Simulation summary

crystal & space group & method & result \\
\hline
Sr$_{9}$Co$_{2}$Mn$_{5}$O$_{21}$ & C2/c & r2SCAN+U & elastic constant (C11) 190 GPa; elastic constant (C12) 66.0 GPa; elastic constant (C13) 59.5 GPa; elastic constant (C22) 189 GPa; elastic constant (C23) 60.1 GPa; elastic constant (C33) 282 GPa \\
CuCr$_{4}$O$_{12}$ & C2 & r2SCAN+U & elastic constant (C44) 16.6 GPa; elastic constant (C55) 17.3 GPa; elastic constant (C66) 14.0 GPa; elastic constant (C15) 1.0 GPa; elastic constant (C25) 2.9 GPa; elastic constant (C35) -8.9 GPa \\
Y$_{7}$Al$_{2}$Te$_{2}$ & Imm2 & r2SCAN & elastic constant (C11) 80.3 GPa; elastic constant (C12) 48.2 GPa; elastic constant (C13) 43.7 GPa; elastic constant (C22) 97.0 GPa; elastic constant (C23) 36.6 GPa; elastic constant (C33) 90.6 GPa \\
MgS & P6$_{3}$mc & r2SCAN & elastic constant (C11) 90.6 GPa; elastic constant (C12) 49.9 GPa; elastic constant (C13) 40.4 GPa; elastic constant (C33) 95.8 GPa; elastic constant (C44) 19.0 GPa \\
Ba$_{3}$Mn$_{2}$V$_{4}$O$_{14}$F$_{2}$ & C2/m & r2SCAN+U & elastic constant (C46) -5.0 GPa \\
CaAl2Si2O8 & P21 & r2SCAN & elastic constant (C44) 52.6 GPa; elastic constant (C55) 40.1 GPa; elastic constant (C66) 52.6 GPa; elastic constant (C15) -0.9 GPa; elastic constant (C25) 0.8 GPa; elastic constant (C35) 4.6 GPa \\
BiIn$_{3}$Se$_{6}$ & P2$_{1}$/m & r2SCAN+rVV10 & elastic constant (C11) 32.5 GPa; elastic constant (C12) 14.1 GPa; elastic constant (C13) 19.9 GPa; elastic constant (C22) 86.1 GPa; elastic constant (C23) 26.9 GPa; elastic constant (C33) 95.1 GPa \\
ScRu$_{2}$Si & Cmcm & r2SCAN & elastic constant (C11) 270 GPa; elastic constant (C12) 144 GPa; elastic constant (C13) 134 GPa; elastic constant (C22) 261 GPa; elastic constant (C23) 152 GPa; elastic constant (C33) 348 GPa \\
strontium manganese gallium telluride (Sr2MnGaTe5) & No. 36 & r2SCAN+rVV10 & elastic constant (C44) 10.0 GPa; elastic constant (C55) 20.9 GPa; elastic constant (C66) 16.6 GPa \\
Hf2Pd9Ga & P4/mmm & r2SCAN & elastic constant (C11) 268 GPa; elastic constant (C12) 146 GPa; elastic constant (C13) 147 GPa; elastic constant (C33) 259 GPa; elastic constant (C44) 100 GPa; elastic constant (C66) 101 GPa \\
CoFeN$_{2}$ & R3m & r2SCAN & elastic constant (C11) 212 GPa; elastic constant (C12) 97.1 GPa; elastic constant (C13) 90.4 GPa; elastic constant (C33) 234 GPa; elastic constant (C44) 42.6 GPa; elastic constant (C14) -18.7 GPa \\
VAuGa & P4/nmm & r2SCAN & elastic constant (C11) 141 GPa; elastic constant (C12) 92.6 GPa; elastic constant (C13) 95.8 GPa; elastic constant (C33) 198 GPa; elastic constant (C44) 30.9 GPa; elastic constant (C66) 69.7 GPa \\
Hf$_{2}$GaGe & P2$_{1}$/m & r2SCAN & elastic constant (C11) 285 GPa; elastic constant (C12) 66.5 GPa; elastic constant (C13) 87.3 GPa; elastic constant (C22) 244 GPa; elastic constant (C23) 101 GPa; elastic constant (C33) 210 GPa \\
CoV$_{5}$O$_{12}$ & P1 & r2SCAN+U & elastic constant (C24) 5.7 GPa; elastic constant (C25) -6.5 GPa; elastic constant (C26) 9.9 GPa; elastic constant (C34) 6.5 GPa; elastic constant (C35) 10.4 GPa; elastic constant (C36) -4.7 GPa \\
FeB & Cmcm & r2SCAN & elastic constant (C44) 184 GPa; elastic constant (C55) 209 GPa; elastic constant (C66) 197 GPa \\
HoNiAl$_{2}$ & Cmcm & r2SCAN & elastic constant (C11) 189 GPa; elastic constant (C12) 64.3 GPa; elastic constant (C13) 88.6 GPa; elastic constant (C22) 147 GPa; elastic constant (C23) 52.3 GPa; elastic constant (C33) 174 GPa \\
HfTaC & Pnma & r2SCAN & elastic constant (C44) 133 GPa; elastic constant (C55) 121 GPa; elastic constant (C66) 156 GPa \\
Ho(OH)$_{2}$Cl & P2$_{1}$/m & r2SCAN+rVV10 & elastic constant (C11) 118 GPa; elastic constant (C12) 52.5 GPa; elastic constant (C13) 19.5 GPa; elastic constant (C22) 167 GPa; elastic constant (C23) 47.2 GPa; elastic constant (C33) 101 GPa \\
KCaAsO$_{4}$ & Cmcm & r2SCAN & elastic constant (C11) 129 GPa; elastic constant (C12) 33.5 GPa; elastic constant (C13) 27.2 GPa; elastic constant (C22) 156 GPa; elastic constant (C23) 58.7 GPa; elastic constant (C33) 135 GPa \\
RuNb4S8 & P63/mmc & r2SCAN & elastic constant (C11) 223 GPa; elastic constant (C12) 65.6 GPa; elastic constant (C13) 47.1 GPa; elastic constant (C33) 178 GPa; elastic constant (C44) 68.5 GPa \\
Au$_{4}$In$_{2}$SnSb & Fmmm & r2SCAN & elastic constant (C44) 2.8 GPa; elastic constant (C66) 49.7 GPa \\
Zr$_{2}$NiRuBi$_{2}$ & I-42d & r2SCAN & elastic constant (C11) 221 GPa; elastic constant (C12) 79.7 GPa; elastic constant (C13) 79.8 GPa; elastic constant (C33) 220 GPa; elastic constant (C44) 54.9 GPa; elastic constant (C66) 54.3 GPa \\
ScPd2Pt & P4/mmm & r2SCAN & elastic constant (C11) 245 GPa; elastic constant (C12) 152 GPa; elastic constant (C13) 141 GPa; elastic constant (C33) 245 GPa; elastic constant (C44) 98.4 GPa; elastic constant (C66) 98.8 GPa \\
BiCr$_{2}$IrO$_{8}$ & Cmmm & r2SCAN+U & elastic constant (C11) 475 GPa; elastic constant (C12) 24.0 GPa; elastic constant (C13) 126 GPa; elastic constant (C22) 398 GPa; elastic constant (C23) 154 GPa; elastic constant (C33) 436 GPa \\